Computed values

With r2SCAN meta-GGA, we obtain for W<sub>8</sub>Re<sub>3</sub>C<sub>6</sub> in #164 a cell volume (Z = 1) of 202.8 Å³.
Calculations on Ca2FeO3 in P-3m1 with PET-OMat-S (machine-learned potential) yield a unit cell volume (Z = 1) of 76.90 Å³ and a volume per atom of 12.82 Å³.
Calculations on LuCrVO<sub>7</sub> in #146 with r2SCAN+U yield a unit cell volume (hexagonal axes) of 588.9 Å³ and a number of formula units Z of 3.
Calculations on YV<sub>2</sub>Ge<sub>2</sub> in #139 with r2SCAN meta-GGA yield a unit cell volume (Z = 2) of 173.1 Å³.
With PET-OMAD-S (machine-learned potential), we obtain for MgCd2ZnTe4 in P-42m a volume of the unit cell of 258.9 Å³ and a number of formula units Z of 1.
With HSE06 hybrid DFT, we obtain for ordered Ta<sub>0.5</sub>Nb<sub>0.5</sub>W<sub>3</sub> in #65 a conventional cell volume (16 atoms) of 259.7 Å³.
With SevenNet-0 (machine-learned potential), we obtain for AgIn<sub>8</sub> in #139 a volume of the conventional unit cell of 473.5 Å³, a number of formula units Z of 2 and a volume per atom of 26.31 Å³.
Calculations on Hf4ZrS9Se in P3m1 with SevenNet-l3i5+D3(BJ) (machine-learned potential) yield a unit-cell volume (15 atoms) of 329.8 Å³.
Calculations on ordered NaAuBaTe<sub>0.5</sub>Se<sub>1.5</sub> in #1 with r2SCAN meta-GGA yield a unit cell volume of 315.0 Å³ and a number of atoms in the cell of 10.
Calculations on Pt<sub>2</sub>B in #164 with GGA-PBE yield a volume of the conventional unit cell (3 atoms) of 40.20 Å³.
With r2SCAN+rVV10, we obtain for CsLuI<sub>4</sub> in #82 a cell volume V of 558.0 Å³, a number of formula units Z of 2 and a volume per atom of 46.50 Å³.
With r2SCANh, we obtain for antifluorite rubidium selenide in #225 a unit cell volume (Z = 4) of 520.6 Å³.
Calculations on cadmium metastannate in #155 with CHGNet 0.3.0 (machine-learned potential) yield a volume of the conventional unit cell (hexagonal axes, Z = 6) of 404.3 Å³.
Calculations on In<sub>4</sub>Bi<sub>3</sub>SbS<sub>4</sub> in #1 with r2SCAN+D3(BJ) yield a volume of the conventional unit cell of 360.0 Å³, a number of formula units Z of 1 and a volume per atom of 30.00 Å³.
With r2SCAN meta-GGA, we obtain for YLuSi2O7 in C2 a unit cell volume (22 atoms) of 281.9 Å³.
Calculations on C18H10Cl2O2Se2 in P-1 with r2SCAN+D3(BJ)-ATM yield a conventional cell volume of 389.0 Å³ and a number of atoms in the cell of 34.
With Stillinger-Weber (force field), we obtain for CdSe in I-43m a volume of the unit cell (Z = 8) of 646.8 Å³ and a volume per atom of 40.43 Å³.
With r2SCAN meta-GGA, we obtain for cubic perovskite calcium zirconate a volume of the conventional unit cell (5 atoms) of 69.52 Å³.
Calculations on TaMoS<sub>4</sub> in #7 with r2SCAN+D3(BJ) yield a unit cell volume (Z = 2) of 222.1 Å³.
Calculations on Ag<sub>2</sub>Tl in #63 with HSE06 hybrid DFT yield a cell volume of 248.8 Å³ and a number of atoms in the cell of 12.
Calculations on ordered RbNaCuSb<sub>0.5</sub>P<sub>0.5</sub> in #6 with GGA-PBEsol yield a cell volume of 208.2 Å³ and a number of atoms in the cell of 8.
With GGA-PBE, we obtain for YInAlN<sub>3</sub> in #107 a unit-cell volume (12 atoms) of 149.2 Å³.
With GGA-PBEsol, we obtain for Ga<sub>2</sub>GeTe in #122 a unit cell volume (16 atoms) of 420.2 Å³.
With r2SCAN+rVV10, we obtain for LiBa<sub>2</sub>AlGe<sub>2</sub> in #72 a volume of the unit cell of 637.9 Å³, a number of formula units Z of 4 and a volume per atom of 26.58 Å³.